First-principles data

gallium vanadium oxide Ga2V2O7 in #15, for T = 600 K; r2SCAN+U; median free path (heat carriers) 4.5 nm; median speed (heat carriers) 2.9 km/s; median lifetime (heat carriers) 1.4 ps
yttrium hafnium sulfide Y2HfS5 in #62, for T = 600 K; r2SCAN; median free path (heat carriers) 17 nm; median speed (heat carriers) 2.8 km/s; median lifetime (heat carriers) 6.1 ps
Tm(SO4)(OH) in P21/c, at 300 K; r2SCAN; median free path (heat carriers) 25 nm; median speed (heat carriers) 2.3 km/s; median lifetime (heat carriers) 7.8 ps
TiGeTe6 in C2/m, at 300 K; r2SCAN+rVV10; median free path (heat carriers) 25 nm; median speed (heat carriers) 1.4 km/s; median lifetime (heat carriers) 14 ps
potassium hafnium oxide K4Hf5O12 in #164, for T = 600 K; r2SCAN; median free path (heat carriers) 9.1 nm; median speed (heat carriers) 2.6 km/s; median lifetime (heat carriers) 3.3 ps
Li2GeF6 in P42/mnm, at 300 K; r2SCAN; median free path (heat carriers) 9.9 nm; median speed (heat carriers) 2.7 km/s; median lifetime (heat carriers) 3.4 ps
Ba1 Br1 Mn1 O2 in #63, for T = 300 K; r2SCAN+U; median free path (heat carriers) 13 nm; median speed (heat carriers) 2.5 km/s; median lifetime (heat carriers) 5.1 ps
Ba1 Ge1 O6 Pt1 in #149, for T = 600 K; r2SCAN; median free path (heat carriers) 9.5 nm; median speed (heat carriers) 2.3 km/s; median lifetime (heat carriers) 4.4 ps
Ba2 O8 P2 Pd1 in #12, for T = 600 K; r2SCAN; median free path (heat carriers) 16 nm; median speed (heat carriers) 2.5 km/s; median lifetime (heat carriers) 5.6 ps
CdBe4Te5 in I-4m2, at 300 K; r2SCAN+rVV10; median free path (heat carriers) 53 nm; median speed (heat carriers) 1.8 km/s; median lifetime (heat carriers) 32 ps
Cu-Al compound Cu3Al in #59, for T = 300 K; r2SCAN; median free path (heat carriers) 18 nm; median speed (heat carriers) 2.6 km/s; median lifetime (heat carriers) 6.5 ps
caesium hexachloroplumbate(IV) in #225, for T = 300 K; r2SCAN+rVV10; median free path (heat carriers) 9.1 nm; median speed (heat carriers) 1.3 km/s; median lifetime (heat carriers) 6.0 ps
hafnium silicide Hf5Si4 in #92, for T = 300 K; r2SCAN; median free path (heat carriers) 130 nm; median speed (heat carriers) 2.8 km/s; median lifetime (heat carriers) 45 ps
barium lanthanum copper telluride BaLaCuTe3 in #62, for T = 300 K; r2SCAN+rVV10; median free path (heat carriers) 16 nm; median speed (heat carriers) 1.4 km/s; median lifetime (heat carriers) 12 ps
B2 O4 Yb1 in #60, for T = 300 K; r2SCAN; median free path (heat carriers) 5.3 nm; median speed (heat carriers) 3.9 km/s; median lifetime (heat carriers) 1.2 ps
As1 P1 Sn1 Zn1 in #9, for T = 300 K; r2SCAN; median free path (heat carriers) 610 nm; median speed (heat carriers) 2.6 km/s; median lifetime (heat carriers) 240 ps
Si2BP in I-42d, at 300 K; r2SCAN; median free path (heat carriers) 460 nm; median speed (heat carriers) 5.3 km/s; median lifetime (heat carriers) 81 ps
Ge1 Mg1 O4 Zn1 in #91, for T = 600 K; r2SCAN; median free path (heat carriers) 58 nm; median speed (heat carriers) 4.2 km/s; median lifetime (heat carriers) 11 ps
magnesium nickel iron oxide MgNiFe4O8 in #12, for T = 300 K; r2SCAN+U; median free path (heat carriers) 140 nm; median speed (heat carriers) 4.0 km/s; median lifetime (heat carriers) 32 ps
CuPS4 in C2/c, at 300 K; r2SCAN+rVV10; median free path (heat carriers) 11 nm; median speed (heat carriers) 4.0 km/s; median lifetime (heat carriers) 2.6 ps
zinc gallium chromium telluride Zn2GaCr3Te8 in #166, for T = 600 K; r2SCAN+rVV10; median free path (heat carriers) 74 nm; median speed (heat carriers) 2.1 km/s; median lifetime (heat carriers) 27 ps
Ga2 S1 Se2 in #9, for T = 600 K; r2SCAN; median free path (heat carriers) 46 nm; median speed (heat carriers) 2.0 km/s; median lifetime (heat carriers) 20 ps
lutetium orthoarsenate in #141, for T = 600 K; r2SCAN; median free path (heat carriers) 23 nm; median speed (heat carriers) 3.1 km/s; median lifetime (heat carriers) 7.2 ps
manganese indium tin oxide MnIn2SnO6 in #146, for T = 600 K; r2SCAN+U; median free path (heat carriers) 36 nm; median speed (heat carriers) 3.0 km/s; median lifetime (heat carriers) 9.3 ps